crystal	symmetry	method	result
tetragonal CuZn2Ga	P4/mmm	WC	conventional cell volume 56.62 Å³; number of formula units Z 1
HfIrFeB2	I-4m2	r2SCAN+rVV10	conventional cell volume 111.7 Å³; number of formula units Z 2
orthorhombic TaV2C	Cmcm	vdW-DF3-opt2	conventional cell volume (Z = 4) 187.7 Å³; volume per atom 11.73 Å³
cubic MnIrSn	F-43m	rev-vdW-DF2	conventional cell volume (12 atoms) 228.0 Å³; volume per atom 19.00 Å³
monoclinic Fr2Rb2Ag4Te3Se	Cm	DFT (PBEsol)	conventional cell volume 816.1 Å³; number of formula units Z 2
CaTiN2	Pmmn	BLYP	conventional cell volume (Z = 2) 112.2 Å³; volume per atom 14.03 Å³
ScTi2InC	P4/mmm	HISS+SOC	conventional cell volume 79.44 Å³; number of atoms in the cell 5; volume per atom 15.89 Å³
tetragonal Li5CuO2Te	P4/mmm	r2SCAN meta-GGA	conventional cell volume 130.1 Å³; number of atoms in the cell 9
pyrite-type RuSe2	-	PET-OMAD-S (machine-learned potential)	conventional cell volume (12 atoms) 206.8 Å³; volume per atom 17.24 Å³
t-HfO2	-	BLYP	conventional cell volume 69.94 Å³; number of atoms in the cell 6
triclinic Cs5NiO2(O2)2	P-1	r2SCAN+U	conventional cell volume 1194 Å³; number of atoms in the cell 48; volume per atom 24.88 Å³
monoclinic Gd2V2MoCr4	P21/c	PBE+U	conventional cell volume 315.4 Å³; number of atoms in the cell 18